First-principles data

1. lithium scandate (I4$_1$/amd): r2SCAN meta-GGA calculated band gap 4.5 eV
2. Cu7Tl (Fm-3m): HSE06 hybrid DFT calculated band gap 0.0 eV
3. WRb$_2$Br$_6$ (C2/m): HSE06 hybrid DFT calculated band gap 1.2 eV
4. Nb$_2$O$_{13}$Se$_4$ (Pc): HSE06 hybrid DFT calculated band gap 3.7 eV
5. Sn$_3$HgPb$_2$Se$_6$ (C2/m): HSE06 hybrid DFT calculated band gap 0.6 eV
6. V$_3$RhO$_9$ (C2/c): r2SCAN meta-GGA calculated band gap 1.0 eV
7. Rh$_4$ZrMg$_3$ (P4/mmm): r2SCAN meta-GGA calculated band gap 0.0 eV
8. Ag$_3$Si$_2$ (R-3m): HSE06 hybrid DFT calculated band gap 0.0 eV
9. OsRb$_2$CsBr$_8$ (P-1): HSE06 hybrid DFT calculated band gap 0.3 eV
10. Ta$_6$Te$_3$S (Amm2): rVV10 calculated band gap 0.0 eV
11. AuSbP$_2$F$_{12}$ (P2$_1$/c): r²SCAN+rVV10 calculated band gap 4.2 eV
12. iodic acid (P2$_1$2$_1$2$_1$): HSE06 hybrid DFT calculated band gap 4.5 eV